DFT results

amorphous Zr55Zn40Co5
functional: r2SCAN
remark: a learned potential made the glass
vibrational specific heat (harmonic, T = 100 K): 0.222 J/g·K
vibrational specific heat (harmonic, T = 150 K): 0.266 J/g·K
vibrational specific heat (harmonic, T = 200 K): 0.285 J/g·K
vibrational specific heat (harmonic, T = 250 K): 0.295 J/g·K
vibrational specific heat (harmonic, T = 300 K): 0.301 J/g·K
vibrational specific heat (harmonic, T = 400 K): 0.306 J/g·K

Si28.4Al7.6O55.7N8.3 glass
functional: r2SCAN+rVV10
remark: a learned potential made the glass; the cells have voids
vibrational specific heat (harmonic, T = 100 K): 0.241 J/g·K
vibrational specific heat (harmonic, T = 150 K): 0.396 J/g·K
vibrational specific heat (harmonic, T = 200 K): 0.529 J/g·K
vibrational specific heat (harmonic, T = 250 K): 0.642 J/g·K
vibrational specific heat (harmonic, T = 300 K): 0.736 J/g·K
vibrational specific heat (harmonic, T = 400 K): 0.879 J/g·K

amorphous Hf69Lu24Zr7 oxide
functional: r2SCAN+rVV10
remark: a learned potential made the glass
vibrational specific heat (harmonic, T = 500 K): 0.321 J/g·K
vibrational specific heat (harmonic, T = 600 K): 0.331 J/g·K

SiC0.37 glass (mass density 2.199 g cm⁻³)
functional: r2SCAN+rVV10
remark: a learned potential made the glass
vibrational specific heat (harmonic, T = 100 K): 0.251 J/g·K
vibrational specific heat (harmonic, T = 150 K): 0.428 J/g·K
vibrational specific heat (harmonic, T = 200 K): 0.569 J/g·K
vibrational specific heat (harmonic, T = 250 K): 0.675 J/g·K
vibrational specific heat (harmonic, T = 300 K): 0.753 J/g·K
vibrational specific heat (harmonic, T = 400 K): 0.856 J/g·K

Ta6.5Te25.8O67.7 glass
functional: r2SCAN+rVV10
remark: a learned potential made the glass
vibrational specific heat (harmonic, T = 100 K): 0.169 J/g·K
vibrational specific heat (harmonic, T = 150 K): 0.235 J/g·K
vibrational specific heat (harmonic, T = 200 K): 0.285 J/g·K
vibrational specific heat (harmonic, T = 250 K): 0.322 J/g·K
vibrational specific heat (harmonic, T = 300 K): 0.349 J/g·K
vibrational specific heat (harmonic, T = 400 K): 0.384 J/g·K

Si32.3La4.7Al2.4O31.5N29.1 glass
functional: r2SCAN+rVV10
remark: a learned potential made the glass
vibrational specific heat (harmonic, T = 100 K): 0.189 J/g·K
vibrational specific heat (harmonic, T = 150 K): 0.312 J/g·K
vibrational specific heat (harmonic, T = 200 K): 0.420 J/g·K
vibrational specific heat (harmonic, T = 250 K): 0.512 J/g·K
vibrational specific heat (harmonic, T = 300 K): 0.589 J/g·K
vibrational specific heat (harmonic, T = 400 K): 0.704 J/g·K

Ti19.3Pb15.1Nb3.4O62.2 glass
functional: r2SCAN+rVV10
remark: a learned potential made the glass
vibrational specific heat (harmonic, T = 100 K): 0.173 J/g·K
vibrational specific heat (harmonic, T = 150 K): 0.242 J/g·K
vibrational specific heat (harmonic, T = 200 K): 0.295 J/g·K
vibrational specific heat (harmonic, T = 250 K): 0.334 J/g·K
vibrational specific heat (harmonic, T = 300 K): 0.362 J/g·K
vibrational specific heat (harmonic, T = 400 K): 0.398 J/g·K

In24.9Zn11.4Ga5.9O57.7 glass
functional: r2SCAN+rVV10
remark: a learned potential made the glass
vibrational specific heat (harmonic, T = 100 K): 0.184 J/g·K
vibrational specific heat (harmonic, T = 150 K): 0.265 J/g·K
vibrational specific heat (harmonic, T = 200 K): 0.326 J/g·K
vibrational specific heat (harmonic, T = 250 K): 0.369 J/g·K
vibrational specific heat (harmonic, T = 300 K): 0.400 J/g·K
vibrational specific heat (harmonic, T = 400 K): 0.439 J/g·K